Calculated properties

r2SCAN gives Cu₂Cr₃GeS₈ (R-3m, #166) a D(E_F) of 0.35 per eV per atom.

LDA+U gives LiMn₃O₆ (C2/m, #12) a maximum local spin moment of 3.815 Bohr magnetons.

r²SCAN + spin-orbit coupling gives C₁₄H₁₄Cl₂N₂O₄Zn (C2/c, #15) a spin-splitting energy ΔE (VB) of 0.00 meV, a valence-band spin-splitting coefficient α of 0.00 eV Å, a CB spin splitting of 0.00 meV and a linear spin-splitting coefficient of the conduction band of 0.00 eV Å.

MACE-MPA-0 (machine-learned potential) gives HfIrPtNi (Pmmm, #47) (remark: without LO-TO splitting) a top zone-centre optical mode of 196 cm^-1.

r²SCAN+rVV10 with HSE06 band edges gives a Li dopant on a Hg site in Rb₂Hg₂SnTe₄ (C2/m, #12) (Δμ at the growth limit of lowest defect ΔH_f) (remark: further charges may be stable) a defect formation energy ΔH_D,q (q = -1, E_F = E_V) of 0.29 eV.

HSE06 gives Fe on Al's site in Sr6Al7O16F (I-42d) (site 16e at 0.02 0.73 0.39) a (+1/0) donor level above the valence band of 0.82 eV, a (+1/0) donor level below the conduction band of 4.44 eV, a (0/-1) acceptor level above the valence band of 4.40 eV and a (0/-1) acceptor level below the conduction band of 0.86 eV.

r²SCAN + spin-orbit coupling gives CuTaS₃ (Pnma, #62) (remark: The undoped crystal's own electrons and holes change the coefficient by 10 μV/K or more up to 10¹⁹ per cm³ at 600 K and up to 10²⁰ at 900 K, and the second set's often at heavier doping and lower temperature too. Those values, of which some even have their sign reversed, hang on the gap, and on giving electrons and holes the same relaxation time. r2SCAN usually makes a gap too narrow) a ratio of a-axis electrical conductivity to relaxation time at 300 K without doping of 4.5e-05 ×10¹⁸ per Ω m s, a ratio of a-axis electrical conductivity to relaxation time at 600 K without doping of 0.032 ×10¹⁸ per Ω m s, a ratio of a-axis electrical conductivity to relaxation time at 900 K without doping of 0.30 ×10¹⁸ per Ω m s, a σ_bb/τ at zero doping and T = 300 K of 5.4e-05 ×10¹⁸ per Ω m s, a σ_bb/τ at zero doping and T = 600 K of 0.062 ×10¹⁸ per Ω m s and a σ_bb/τ at zero doping and T = 900 K of 0.82 ×10¹⁸ per Ω m s.

r²SCAN+rVV10 predicts that wurtz-stannite AgCd₂GaSe₄ has an average Bader volume of Ag of 23.8 Å3, an average Bader volume of Cd of 21.8 Å3, an average Bader volume of Ga of 14.6 Å3 and an average Bader volume of Se of 32.4 Å3.

r²SCAN+rVV10 with HSE06 band edges gives a Nb-site vacancy in NbSeCl₃ (P2/c, #13) a (-1/-2) double acceptor level above the valence band of 1.61 eV and a (-1/-2) double acceptor level below the conduction band of 0.20 eV.

HSE06 + spin-orbit coupling gives Si₀.₈₁₂₅Ge₀.₀₆₂₅Sn₀.₁₂₅/GeSn (3.125% Sn), (001) orientation, at the in-plane lattice constant of Si₀.₂₅Ge₀.₇₅ a conduction-band offset (Ge₀.₉₆₈₇₅Sn₀.₀₃₁₂₅ minus Si₀.₈₁₂₅Ge₀.₀₆₂₅Sn₀.₁₂₅) of 0.335 eV, a valence-band offset (Si₀.₈₁₂₅Ge₀.₀₆₂₅Sn₀.₁₂₅ minus Ge₀.₉₆₈₇₅Sn₀.₀₃₁₂₅) of -0.523 eV, a theoretical E_g(Si₀.₈₁₂₅Ge₀.₀₆₂₅Sn₀.₁₂₅) of 0.779 eV and a theoretical E_g(Ge₀.₉₆₈₇₅Sn₀.₀₃₁₂₅) of 0.591 eV.

r2SCAN gives Ce₈Re₁₃B₁₂ (R-3m, #166) an occupation n_2p per B atom of 2.4 and an E_F-referenced center of mass of the occupied B 2p partial DOS of -4.29 eV.

r²SCAN+rVV10 predicts that C9H11CdCl2NO6 (P-1) has an electron effective mass at 25° from the a axis of 2.7 m_e, a m_e* (16° from [001]) of 7.8 m_e and an electron effective mass m* along a direction tilted 9° from the reciprocal axis b* of 17 m_e.

r²SCAN with HSE06 band edges gives Al on Si's site in β-MoSi2 (P6222) (in the growth that favours it most) (remark: Its formation energy is below zero at every Fermi level, so either the crystal takes up this defect in bulk, or a competing phase that would limit it isn't listed) a defect formation energy ΔH_D,q (q = 0, E_F = E_V) of -0.31 eV and a defect formation energy ΔH_D,q (q = -1, E_F = E_V) of -0.31 eV.

HSE06 predicts that TlAgMnBr₆ (P312, #149) has a theoretical E_g^dir of 0.46 eV.

GFN1-xTB (tight binding) gives AlB₄P₃As₂ (R3m, #160) (at 3 gigapascals) a lowest zone-center optical phonon frequency (negative if imaginary) of 39.97 cm^-1.

r2SCAN gives the (10-10) MgSiTeO₆ surface (P-31c, #163) (SiO₂ (out of SiTeO₂) termination above 2 O, Te (out of SiTeO₂) and 2 O) a height of occupied surface states above the valence-band maximum (VBM) of 0.73 eV, an empty surface state depth below E_C of 1.95 eV and a mean of the two principal surface stresses (tension positive) of -1.8 N/m.

r2SCAN predicts that Ag₂Se (Cmcm, #63) has an interband contribution to ε_2 at 3 eV of 12 and an interband contribution to ε_2 at 5 eV of 9.0.

r²SCAN+rVV10 gives Rb₂HgNpCl₆ (R-3, #148) a formation energy of -2.01 eV/atom.

r2SCAN gives Pt₇Zn₃ (C2/m, #12) a mean atomic volume of 14.7 Å³ per atom.

r²SCAN + spin-orbit coupling predicts that CaTiN2 (Pmmn) has a r2SCAN band gap with spin-orbit coupling of 1.09 eV.

r2SCAN predicts that colquiriite-type LiCaGaF₆ has an E above hull of 0.0 meV atom⁻¹, an E_coh of 4.75 eV/atom and a mass density of 3.53 g/cm^3.

r²SCAN+rVV10 predicts that Ba₃Au₄Bi₄ (Immm, #71) has a maximum ρλ over the transport axes of 143 ×10⁻¹⁶ Ω m².

r²SCAN+rVV10 predicts that C₂₂H₂₈MnN₆O₁₀S₂ (P-1, #2) has a modulus of the sulfur nuclear quadrupole coupling e²Qq/h of 36.6 MHz and a S NQR frequency ν_NQR (highest line) of 20.5 MHz.

r²SCAN + spin-orbit coupling predicts that conduction-band electrons in Mg₆SeS₅ (C2/m, #12) has a maximum power factor per unit relaxation time (PF/τ) at 300 K of 7.6 ×10¹⁰ W/(m K² s), a maximum power factor per unit relaxation time (PF/τ) at 600 K of 21 ×10¹⁰ W/(m K² s) and a maximum power factor per unit relaxation time (PF/τ) at 900 K of 39 ×10¹⁰ W/(m K² s).

r²SCAN+U predicts that Sr2CoWO6 (P21/c) (at 300 K) has a lattice contribution to the thermal conductivity parallel to a of 3.5 W/mK, a lattice thermal conductivity along [010] of 3.3 W/mK and a lattice thermal conductivity along the c axis of 3.6 W/mK.

r²SCAN+U gives Rb₂CoO₃ (Cmce, #64) (300 K) a phononic part of the thermal conductivity of 1.6 W/mK, a monoisotopic lattice thermal conductivity of 1.6 W/mK, a κ_lat (grain size 100 nm) of 1.2 W/mK, a phonon thermal diffusivity D_ph of 0.87 mm²/s, an isochoric volumetric heat capacity of 1.85 MJ/(m³ K) and a heat-capacity-weighted anharmonic phonon linewidth as a percentage of frequency of 4.4.

r²SCAN+rVV10 predicts that amorphous Bi57Nb25Ga18 oxide (remark: a learned potential made the glass) has a ρ of 7.097 g/cm^3, an E-modulus of 56.7 GPa, a ⟨CN_cation⟩ of 5.31, an average bond length d_avg of 2.147 Å and a ΔE_f of -1.93 eV/atom.

In experiments on GeS (Pnma), the formation enthalpy is -69 kJ/mol, or -0.358 eV/atom (298 K). r²SCAN+rVV10 gives GeS (R3m) a formation energy of -0.20 eV/atom.

r²SCAN + spin-orbit coupling gives Mn₆Ga₂N (P4/mmm, #123) a magnetocrystalline anisotropy energy per unit volume of -0.74 MJ/m³, a magnetocrystalline anisotropy (MCA) of -0.095 meV per magnetic atom and a magnetization due to electron spin of 0.72 T.

mBJ predicts that Li₅HF₄ (R-3m, #166) (+4.5% (0001) biaxial strain) has a directional harmonic mean hole mass ⟨1/m_h*⟩⁻¹ of 3.284 m_e.

r2SCAN predicts that the (100) surface of YNi4Ru (Cmmm) has an E_vac − E_F of 4.18 eV.

HSE06 gives VN (P-62m) a DOS near E_F (about ±0.2 eV) of 0.194 states/eV per atom.